Simulation summary

r2SCAN meta-GGA gives Ir₂Co₇Fe (P1̄) an occupation n_3d per Fe atom of 6.6, a mean energy of the filled iron 3d states measured from the Fermi level of -3.16 eV, an occupation n_3d per Co atom of 7.7, a mean energy of the filled cobalt 3d states measured from the Fermi level of -2.88 eV, an occupation n_5d per Ir atom of 8.1 and a mean energy of the filled iridium 5d states measured from the Fermi level of -3.72 eV.
r2SCAN meta-GGA gives wurtz-stannite ZnAg₂SiS₄ a Raman shift of the strongest line of 393 1/cm, a percentage of the total Raman spectral area in the strongest line of 28, a Raman scattering efficiency of the most intense mode of 500 ×10⁻⁹ per cm per sr, a summed Raman efficiency ΣS_i (all peaks) of 1800 ×10⁻⁹ per cm per sr and a mean ε_∞ of 5.81.
HSE06 hybrid DFT predicts that Ca₅Si₃F (I4/mcm) has a largest absolute integrated magnetization in any Si atomic sphere of 0.11 μB.
r2SCAN with HSE06 band edges gives crystalline Hf3YN4 on amorphous Al2O3 with 7 O/nm² between them (remark: a learned potential made the glass; doubtful) a barrier height Φ_Bp of 3.566 eV.
r2SCAN+U and HSE06 predicts that NiTi₂O₁₀P₂ (P2₁/c) has a wavenumber of the most intense infrared band of 658 1/cm, a band strength A of the most intense IR absorption of 3657 km/mol, an IR intensity summed over all modes of 19385 km/mol and a wavenumber of the highest-lying longitudinal polar phonon of 1220 1/cm.
DFT (PBEsol) predicts that Bi₆AgPt (R3̄) has a lowest optical phonon frequency at Γ (imaginary shown as negative) of 22.88 1/cm.
r2SCAN meta-GGA predicts that Ni₆La₃P₅ (Pmmn) has a density of states at the Fermi level of 0.67 per eV per atom.
r2SCAN meta-GGA predicts that molybdenum mononitride (MoN) (P6₃/mmc) has a combined compliance S11 + S12 (0 K) of 1.42 1/TPa, a S13 at 0 K of -0.40 1/TPa and a S33 at 0 K of 1.55 1/TPa.
r2SCAN meta-GGA predicts that the v(Ge)–v(O) pair in tetragonal germanium(IV) oxide (remark: v_Ge–v_O(-4) may not be converged; v_Ge–v_O can rearrange into a lower defect; at or just beyond a band edge in HSE06) has a (2−/4−) CTL above the VBM of 2.97 eV.
r2SCAN + SOC gives TlKO₂ (R3̄m) (remark: The undoped crystal's own electrons and holes change the coefficient by 10 μV/K or more up to 10¹⁸ per cm³ at 900 K, and the second set's often at heavier doping and lower temperature too. Those values hang on the gap, and on giving electrons and holes the same relaxation time. r2SCAN usually makes a gap too narrow. HSE06 gives these bands a gap of 2.04 eV) an undoped electrical conductivity over relaxation time at 900 K of 0.0065 ×10¹⁸ per Ω m s.
r2SCAN meta-GGA predicts that PdCoIr₂Si₂ (P3m1) ((0001)-plane biaxial strain: -3%) has a unit-cell edge length a of 3.917 Å, a c of 11.74 Å, a crystal density of 12.90 g cm⁻³, a mean nearest-neighbour distance of 2.392 Å, a minimum distance from Co to its nearest neighbors of 2.281 Å and a longest Co bond length in the first coordination shell of 2.910 Å.
r2SCAN+rVV10 predicts that Sc₂ErK₃Te₆ (C2/m) has an electron effective mass along [010] of 0.53 m₀, an electron effective mass along [100] of 0.54 m₀ and an electron effective mass perpendicular to the ab plane of 1.1 m₀.
r2SCAN meta-GGA gives La2Zn6In (P-3m1) a product of resistivity and electron mean free path along the least favourable axis of 18.3 ×10⁻¹⁶ Ω m².
r2SCAN+rVV10 with HSE06 band edges gives the point defect v(Sb) in AgCaSbTe₃ (P2₁/m) (in the growth regime where the defect forms most readily) (remark: further charges may be stable) an E_f(q = +1, E_F = E_VBM) of 1.45 eV, an E_f(q = -1, E_F = E_VBM) of 1.84 eV and an E_f(q = -3, E_F = E_VBM) of 1.97 eV.
r2SCAN + SOC predicts that GaCuTeSe (I2₁2₁2₁) (remark: The undoped crystal's own electrons and holes change the coefficient by 10 μV/K or more up to 10¹⁸ per cm³ at 600 K and up to 10¹⁹ at 900 K, and the second set's often at heavier doping and lower temperature too. Those values, of which some even have their sign reversed, hang on the gap, and on giving electrons and holes the same relaxation time. r2SCAN usually makes a gap too narrow. HSE06 gives these bands a gap of 1.09 eV) has an undoped electrical conductivity over relaxation time at 300 K of 0.00011 ×10¹⁸ per Ω m s, an undoped electrical conductivity over relaxation time at 600 K of 0.031 ×10¹⁸ per Ω m s and an undoped electrical conductivity over relaxation time at 900 K of 0.26 ×10¹⁸ per Ω m s.
r2SCAN meta-GGA gives Cs2RbGa9 (I-4m2) an occupation n_4p per Ga atom of 2.2 and a mean energy of the filled gallium 4p states measured from the valence band edge of -2.99 eV.
r2SCAN meta-GGA predicts that Zn₄Ni₂Sr₃ (C2/m) has a modulus of rigidity of 15.7 GPa, a Young's modulus of 41.9 GPa, a Poisson's ratio ν of 0.34, a crystal density of 5.17 g cm⁻³, a bulk modulus (K) of 42.3 GPa and a universal anisotropy index A^U of 0.30.
r2SCAN meta-GGA predicts that Pd₇Fe₅Se₈ (Pm) has a site magnetic moment (max.) of 3.21 μB, a magnetization of 0.00 T, a modulus of the electron spin polarization P(E_F) of 0.00 % and an energetic preference for ferromagnetism over the lowest-lying alternative ordering of -122 meV per magnetic atom.
r2SCAN meta-GGA predicts that the (001) surface plane of InZr₆Sc (P4/mmm) (top layer 2 Zr, then ZrIn and, on the other side, top layer ScZr, then 2 Zr) has a mean E_surf of 1.56 J m⁻² and an average tensile surface stress (τ_11 + τ_22)/2 of 1.6 N/m.
DFT (PBEsol) gives La3Y2LuSb3As3 (Cm) a formation energy per atom of -1.35 eV atom⁻¹.
r2SCAN meta-GGA gives SrLiNaBr₄ (Cm) (at 4 GPa) a lowest optical phonon frequency at Γ (imaginary shown as negative) of 43.24 1/cm.
Boltzmann equation in r2SCAN gives RbKHfTaON3 (Pbca) an off-diagonal share of κ_lat at 300 K with the r2SCAN meta-GGA of 56 %, a max-to-min anisotropy ratio of the phonon thermal conductivity at 300 K from r²SCAN BTE calculations of 1.17, a lowest directional κ_L at 300 K (r2SCAN, phonon BTE) of 0.77 W m⁻¹ K⁻¹, an average frequency-normalised phonon broadening at 300 K at the r2SCAN level of 6.4 % and an average lattice thermal conductivity at 300 K from the Boltzmann transport equation with r2SCAN of 0.85 W m⁻¹ K⁻¹.
r2SCAN + SOC predicts that AuLaOS (P2₁) has a VB spin splitting of 0.00 meV, a spin-splitting parameter α of the valence band of 0.08 eV Å, a conduction-band spin splitting of 52 meV and a spin-splitting coefficient α for conduction electrons of 0.42 eV Å.
r2SCAN and r2SCAN+rVV10 predicts that defect chalcopyrite HgGa2Te4 (I-4) has a largest component of the Pockels tensor of 7.95 pm/V, a max. electro-optic FOM (n³r) of 252 pm/V and a maximum n³r/ε with ε along the applied field of 18.2 pm/V.
PET-OMat-S (machine-learned potential) gives FeTa₅ (P4/mmm) ((100)-plane biaxial strain: +2.4%) a lowest optical phonon frequency at Γ (imaginary shown as negative) of 55.16 1/cm.
r2SCAN meta-GGA gives InZn₉Ag₂ (R3̄m) a modulus of rigidity of 16.9 GPa, a Young's modulus of 47.5 GPa, a Poisson's ratio ν of 0.41, a crystal density of 8.05 g cm⁻³, a bulk modulus (K) of 84.0 GPa and a universal anisotropy index A^U of 1.2.
r2SCAN meta-GGA predicts that a randomly substituted solid solution of (La₀.₁₀₄Lu₀.₈₉₆)₂O₃ (Ia3̄) has a ΔH_mix of 18.4 meV per atom, a solid-solution interaction parameter W of 0.492 eV per shared site, a crystal density of 9.06 g cm⁻³ and an excess volume relative to Vegard's law of -0.1 %.
r2SCAN, from the optical spectrum predicts that Al₃ZnPd₄ (R3) has a Drude plasma energy ħω_p of 5.64 eV.
r2SCAN meta-GGA predicts that CaTeO3 (P21) has a calculated direct band gap of 3.59 eV.
r2SCAN meta-GGA gives SnAlRu₂ (P4/mmm) an optical absorption per unit volume of a small spherical particle in water between 400 and 700 nm of 13 μm²/μm³ and an optical absorption per unit volume of a small spherical particle in water between 700 and 1350 nm of 13 μm²/μm³.
HSE06 hybrid DFT predicts that the P(C)–Ti(Si) pair in 4H-carborundum (P6₃mc) has a binding energy for Fermi level at the valence band maximum (> 0 is attractive) of 0.48 eV, a binding energy for Fermi level in the middle of the gap (> 0 is attractive) of 0.48 eV, a binding energy for Fermi level at the conduction band minimum (> 0 is attractive) of 1.15 eV and a binding energy for neutral defects (> 0 is attractive) of 1.27 eV.
r2SCAN meta-GGA predicts that BiPd₆ (R3̄m) has a real relative permittivity (n² − k²) at 633 nm of -9.3 and an ε_2 at 633 nm of 17.